Simulation summary

Calculations on KNaSrCaI6 (R3) (-2% strain applied along the [11-20] axis) with AM05 yield a computed E_g (direct) of 4.372 eV.
With r²SCAN, we obtain for Ru2GaSb (Fm-3m) a second-order elastic constant C11 of 373 GPa, a second-order elastic constant C12 of 127 GPa and a second-order elastic constant C44 of 51.8 GPa.
Calculations on Ba2GaO3Cl (P4/nmm) with MACE-MPA-0 (machine-learned potential) yield an elastic constant C44 of 33.80 GPa, a polycrystalline Poisson's ratio ν (Hill average) of 0.263, a v_L (polycrystal) of 4.486 km s⁻¹, an isotropic aggregate V_S of 2.543 km s⁻¹ and a Debye temperature from elastic constants of 318.0 K.
Calculations on LiGdSn (P63mc) with r²SCAN yield an abs(m_spin) on Gd (SOC) of 7.17 μB.
With r²SCAN, we obtain for Ba3LaRhO6 (R-3c) (T = 300 K) a 50% thermal conductivity accumulation frequency at 100 nm grain size of 69 cm⁻¹ and a 90% thermal conductivity accumulation frequency at 100 nm grain size of 203 cm⁻¹.
With HSE06, we obtain for Rb2LaBiSe4 (P2/m) a computed E_gap of 2.4 eV.
With r²SCAN, we obtain for NaMgRuCl6 (P-31c) a distance to the convex hull of 9 meV atom⁻¹, a cohesive energy per atom of 3.39 eV/atom and a theoretical density of 2.88 g/cm³.
Calculations on Cs3RbCu2As2 (Pm) with r2SCAN + SOC yield a r2SCAN band gap with spin-orbit coupling of 1.02 eV.
Calculations on NaLi4ReO6 (C2/m) with r²SCAN yield an atomic volume of 9 A^3/atom.
Calculations on electrons in La3WN5 (I4/mcm) with r2SCAN + SOC (remark: The undoped crystal's own electrons and holes change the coefficient by 10 μV/K or more up to 10¹⁹ per cm³ at 900 K, and the second set's often at heavier doping and lower temperature too. Those values hang on the gap, and on giving electrons and holes the same relaxation time. r2SCAN usually makes a gap too narrow. HSE06 gives these bands a gap of 1.57 eV) yield a Seebeck coefficient at 600 K and a carrier concentration of 1e+18 cm⁻³ of -731 uV/K, a Seebeck coefficient at 600 K and a carrier concentration of 1e+19 cm⁻³ of -534 uV/K, a Seebeck coefficient at 600 K and a carrier concentration of 1e+20 cm⁻³ of -337 uV/K and a Seebeck coefficient at 600 K and a carrier concentration of 1e+21 cm⁻³ of -146 uV/K.
Calculations on LaEr2Ga (P4/mmm) with PBEsol (remark: doubtful) yield an electronic density of states near the Fermi level (within about 0.2 eV) of 3.438 states/eV per atom.
Calculations on KCaP3O9 (P-6c2) with r²SCAN (remark: signs depend on the cell's orientation) yield a lattice-mediated part of the Pockels coefficient r22 of -0.24 pm/V.